Computed values

Within DFT (PBEsol), Y4Zn2SnSiN8 (Cm, #8) is found to have a mean Sn–neighbor distance (5 nearest neighbors) of 2.312 Å and a mean Si–neighbor distance (5 nearest neighbors) of 2.068 Å.